First-principles data

Hg substituting for Ag (site 2 of 2) in NaScAg2Cl6 in R3 (1 in 8) was studied in DFT (PBEsol), where its net spin magnetisation per cell equals 1 μ_B and its highest spin moment of any atom equals 0.364 μ_B. Within HISS, a neutral iron vacancy in GaFe2Sr3O9 in P-3m1 (calculated in a cell of 45 atoms) is found to have a net spin magnetisation per cell of 19 μ_B and a highest spin moment of any atom of 3.132 μ_B. A neutral Cs vacancy in Cs2ThCl6 in P-3m1 (27-atom cell) was studied in DFT (PBEsol) (remark: doubtful: the moment doesn't fit the electron count, so bands are partly filled on this k-mesh), where its net spin magnetisation per cell equals 0.869 μ_B and its highest spin moment of any atom equals 0.053 μ_B. A scandium-on-calcium substitution (8-fold site) in Ca3C3Cl2 in Cmcm (1 of 12 replaced) was studied in r2SCAN meta-GGA, where its net spin magnetisation per cell equals 1 μ_B and its highest spin moment of any atom equals 0.317 μ_B. A tantalum-on-molybdenum substitution (site 1 of 2) in MoMg3O6 in R-3 (1 of 4 replaced) was studied in rSCAN, where its net spin magnetisation per cell equals 1 μ_B and its highest spin moment of any atom equals 0.072 μ_B. Ru substituting for Fe in Fe3Ge in Pm-3m (1 in 24) was studied in OFR2 (remark: doubtful), where its net spin magnetisation per cell equals 54.07 μ_B. Within OFR2, a chlorine-on-sulfur substitution (site 3 of 4) in AgS2 in Cc (1 of 32 replaced) is found to have a net spin magnetisation per cell of 1 μ_B and a highest spin moment of any atom of 0.249 μ_B. Within DD-r2SCANH, neutral antisite iridium on the manganese sublattice in SnIrMnTi in F-43m (calculated in a cell of 32 atoms) (remark: doubtful) is found to have a net spin magnetisation per cell of 2 μ_B. Zr substituting for Lu (site 2 of 3) in YLuO3 in Cm (1 in 6) was studied in r2SCAN meta-GGA, where its net spin magnetisation per cell equals 1 μ_B and its highest spin moment of any atom equals 0.373 μ_B. Co substituting for Ge in alpha-GeTe in R3m (1 in 16) was studied in r2SCAN meta-GGA, where its net spin magnetisation per cell equals 3 μ_B and its highest spin moment of any atom equals 2.344 μ_B. Within DFT (PBEsol), a phosphorus-on-selenium substitution in Al2MgSe4 in P-42m (1 of 16 replaced) is found to have a net spin magnetisation per cell of 1 μ_B and a highest spin moment of any atom of 0.391 μ_B. Within vdW-DF-cx, a neutral Ge vacancy (site 2 of 5) in Ti5Pt4NiGe5 in Cm (45-atom cell) (remark: doubtful: the moment doesn't fit the electron count, so bands are partly filled on this k-mesh) is found to have a net spin magnetisation per cell of 0.876 μ_B and a highest spin moment of any atom of 0.124 μ_B.